* NbBr5 (space group C2/m): r2SCAN+rVV10 cell volume V 734.9 Å³, number of atoms in the cell 24